Computed values

Compound  Symmetry  Case  Method  Remark  Result  observed
Ru₃La₇  Pnma  -  r2SCAN  -  formation energy per atom -0.3 eV atom⁻¹  -
GaAuV₂  P4/mmm  -  r2SCAN  -  antiferromagnetic transition temperature 963 K; T_ord (mean field) 1460 K; Curie–Weiss temperature -1610 K; magnon bandwidth W 480 meV; fastest spin-wave speed 140 km s⁻¹  -
AgLaBaTeS₂  Cmcm  electron carriers  HSE06 + spin-orbit coupling  -  Seebeck coefficient at 300 K and a carrier concentration of 1e+18 cm⁻³ -496 uV/K; Seebeck coefficient at 300 K and a carrier concentration of 1e+19 cm⁻³ -299 uV/K; Seebeck coefficient at 300 K and a carrier concentration of 1e+20 cm⁻³ -118 uV/K; Seebeck coefficient at 300 K and a carrier concentration of 1e+21 cm⁻³ -24 uV/K  -
PuAg₂K₂S₄  C2/m  -  r2SCAN  -  magnitude of the Pu spin magnetic moment with spin-orbit coupling 3.94 μB  -
Ti₂MnLi₂S₆  C2/m  -  r2SCAN shifted to the HSE06 gap  -  static refractive index n(0) 3.29; clamped-ion dielectric permittivity ε(∞) 10.8; refractive index at 589 nm 3.19; double refraction at long wavelengths 1.031; birefringence at a wavelength of 589 nm 0.641; energy at which direct absorption first reaches 1 per micrometre 1.08 eV  -
CrMgBiO₅  P2₁/c  -  HSE06  -  calculated Eg 1.8 eV  -
Zn2Sn2Sb3P  C2  -  r2SCAN+rVV10  -  formation energy per atom -0.1 eV atom⁻¹  -
MnSrF₆(11-20)  R-3m  7.1 Å film  PBEsol+U  -  specific surface energy 0.3 J m-2  -
Ru₂Sr₂Si₂C  C2/m  -  r2SCAN  -  reflectivity for light of wavelength 450 nm 41 %; reflectivity for light of wavelength 550 nm 42 %; reflectivity for light of wavelength 633 nm 42 %; reflectivity for light of wavelength 650 nm 41 %  -
KYC₂N₄  Pbcn  -  r2SCAN  -  hole eff. mass (b direction) 2.5 m_e; hole eff. mass (a direction) 5.0 m_e; effective hole mass along the crystallographic c axis 9.9 m_e  -
CuCaO₂  P4/mmm  -1.6% biaxial strain in the (110) plane  PBEsol  -  ρ(300 K) 6 μΩ-cm  -
Cs3PaNp2Te6  C2/m  -  r2SCAN+rVV10  -  shortest Pa–Te bond length 3.15 angstrom; shortest Np–Te bond length 3.18 angstrom; shortest Cs–Te bond length 3.77 angstrom  -
Pd₄RhNi  C2/m  -  r2SCAN  -  ħω_p 5.74 eV; RMS Fermi velocity 4.49 ×10⁵ m/s; product of resistivity and mean free path 8.19 ×10⁻¹⁶ Ω m²; ħω_p,min 5.03 eV; ωp,max 6.51 eV; resistivity × MFP along the best axis 5.96 ×10⁻¹⁶ Ω m²  -
ordered Mg₀.₄Zn₀.₆Se₀.₂S₀.₈(101)  I-4m2  -  r2SCAN  -  specific surface energy 0.7 J m-2  -
NbTe₄ (110) on top of YMg (110)  -  -  r2SCAN+rVV10  -  W_sep 2.22 J m-2; shortest film–substrate distance 2.79 angstrom; contact potential difference Φ(NbTe₄) − Φ(YMg) 0.22 eV  -
PuAlBa₂S₅  Cmc2₁  -  r2SCAN+rVV10  -  magnitude of the Pu spin magnetic moment with spin-orbit coupling 4.48 μB; total spin mag. moment incl. SO coupling 4.86 μB per formula unit  -
Au₆BaGe₄  P1  -  r2SCAN  -  number of electrons in occupied 5p states per Ba atom 6.0; barycentre of the filled part of the Ba 5p band referenced to the Fermi energy -13.92 eV; number of electrons in occupied 5d states per Au atom 9.6; barycentre of the filled part of the Au 5d band referenced to the Fermi energy -4.92 eV; number of electrons in occupied 4s states per Ge atom 1.7; barycentre of the filled part of the Ge 4s band referenced to the Fermi energy -8.53 eV  -
bismuthinite (bismuth sulfide)  -  (201) facet, outermost layer S, subsurface 2 Bi, from the bulk band edges  HSE06  -  conduction band minimum below the vacuum level 4.0 eV  -
CaNaBr₃  R-3  -  r2SCAN+rVV10  -  E_above_hull 6 meV atom⁻¹; cohesive energy of the solid 3.65 eV atom⁻¹; density 3.30 g/cm^3  -
zinc hexafluorozirconate  R-3  -  r2SCAN  without LO-TO splitting  highest Γ-point phonon frequency 660 1/cm  -
Na21CdZr12O35(NO2)  Pm  -  HSE06  -  density 4.15 g/cm^3  -
Ni₃Mn(001)  I4/mmm  -  r2SCAN  -  specific surface energy 2.3 J m-2  -
C₈H₂₀ClLiO₈  C2/c  -  r2SCAN+rVV10  -  number of electrons in occupied 1s states per H atom 0.8; band center ε_1s − E_VBM of occupied H states -5.12 eV; number of electrons in occupied 2p states per C atom 2.9; band center ε_2p − E_VBM of occupied C states -4.69 eV; number of electrons in occupied 2p states per O atom 4.6; band center ε_2p − E_VBM of occupied O states -3.25 eV  -
cuprous oxide  C2/m  -  r2SCAN+U  -  total magnetic moment per atom 0.0 μ_B/atom  -
Y2Sc2GaN5  R3m  Pb substituting for Sc (site 2 of 2), 1 in 6  r2SCAN  -  net spin magnetic moment per cell 1 μB; largest atomic spin magnetic moment 0.192 μB  -
BiLa₆P₂Te₃  C2/m  -  r2SCAN+rVV10  -  reflectivity for light of wavelength 450 nm 32 %; reflectivity for light of wavelength 550 nm 28 %; reflectivity for light of wavelength 633 nm 24 %; reflectivity for light of wavelength 650 nm 24 %  -
Sc(C₂H₃O₃N₂)(OH)F  Cc  -  HSE06  -  calculated Eg 6.2 eV  -
trirutile iron(II) tantalate  -  -  r2SCAN+U and HSE06  -  centre of the most intense infrared absorption band 213 1/cm; IR intensity of the most intense mode 4119 km/mol; sum of IR intensities 13723 km/mol; frequency of the highest polar LO mode 876 1/cm  -
Cu₂PuSi₂  I4/mmm  -  r2SCAN  metallic, and in good metals electrons carry most of the heat  bulk/shear modulus ratio 1.46; compressional wave velocity 5.06 km s⁻¹; transverse sound velocity 3.03 km s⁻¹; Debye velocity 3.35 km s⁻¹; ΘD 397 K; minimum phonon thermal conductivity 0.98 W/m·K  -
Nb₂BaF₁₁  Ibam  -  r2SCAN  -  Nb NQCC (absolute value) 76.9 MHz; highest ν_NQR(Nb) 12.0 MHz  -
CuGaSi2O6  R3  neutral Cu-on-Si antisite (site 1 of 2), 40-atom cell  r2SCAN  -  net spin magnetic moment per cell 3 μB; largest atomic spin magnetic moment 0.664 μB  -
crawfordite (Na₃SrCO₇P)  -  -  r2SCAN  -  E_above_hull 10 meV atom⁻¹; cohesive energy of the solid 5.16 eV atom⁻¹; density 3.14 g/cm^3  density 3.05 g/cm³ (crawfordite, natural sample, about 0.81 Sr per formula)